First-principles data

MgMnSe2 [P-4m2]
functional: r²SCAN+rVV10 shifted to the HSE06 gap
onset of direct absorption at 1 per μm: 3.55 eV
theoretical onset above band gap: 0.04 eV
onset of direct absorption at 10 per μm: 3.86 eV
direct absorption at 589 nm: 0.00 per μm
efficiency of an ideal solar cell 0.5 μm thick by direct absorption: 1.1 %

BSF [P2₁/m]
functional: r²SCAN+rVV10 shifted to the HSE06 gap
onset of direct absorption at 1 per μm: 4.65 eV
theoretical onset above band gap: 0.57 eV
onset of direct absorption at 10 per μm: 6.08 eV
direct absorption at 589 nm: 0.00 per μm
efficiency of an ideal solar cell 0.5 μm thick by direct absorption: 0.0 %

Ba₃Ga₂(HPO₃)₆ [R-3]
functional: r²SCAN shifted to the HSE06 gap
onset of direct absorption at 1 per μm: 7.45 eV
theoretical onset above band gap: 0.40 eV
onset of direct absorption at 10 per μm: 8.11 eV
direct absorption at 589 nm: 0.00 per μm
efficiency of an ideal solar cell 0.5 μm thick by direct absorption: 0.0 %

C₇H₁₀NO₆P [P-1]
functional: r²SCAN+rVV10 shifted to the HSE06 gap
onset of direct absorption at 1 per μm: 4.74 eV
theoretical onset above band gap: 0.06 eV
onset of direct absorption at 10 per μm: 4.80 eV
direct absorption at 589 nm: 0.00 per μm
efficiency of an ideal solar cell 0.5 μm thick by direct absorption: 0.0 %

RbLuSe₂ (rubidium lutetium selenide) [R-3m]
functional: r²SCAN+rVV10 shifted to the HSE06 gap
onset of direct absorption at 1 per μm: 3.66 eV
theoretical onset above band gap: 0.89 eV
onset of direct absorption at 10 per μm: 3.73 eV
direct absorption at 589 nm: 0.00 per μm
efficiency of an ideal solar cell 0.5 μm thick by direct absorption: 0.5 %

BSe [R-3m]
functional: r²SCAN+rVV10 shifted to the HSE06 gap
onset of direct absorption at 1 per μm: 3.94 eV
theoretical onset above band gap: 1.29 eV
onset of direct absorption at 10 per μm: 4.18 eV
direct absorption at 589 nm: 0.00 per μm
efficiency of an ideal solar cell 0.5 μm thick by direct absorption: 0.0 %

YIn₂GaBr₆ (yttrium indium gallium bromide) [R3]
functional: r²SCAN+rVV10 shifted to the HSE06 gap
onset of direct absorption at 1 per μm: 3.79 eV
theoretical onset above band gap: 0.23 eV
onset of direct absorption at 10 per μm: 4.00 eV
direct absorption at 589 nm: 0.00 per μm
efficiency of an ideal solar cell 0.5 μm thick by direct absorption: 0.4 %

Na3CeAc2Se6 [C2/m]
functional: r²SCAN+rVV10 shifted to the HSE06 gap
onset of direct absorption at 1 per μm: 4.75 eV
theoretical onset above band gap: 1.74 eV
onset of direct absorption at 10 per μm: 5.20 eV
direct absorption at 589 nm: 0.00 per μm
efficiency of an ideal solar cell 0.5 μm thick by direct absorption: 0.6 %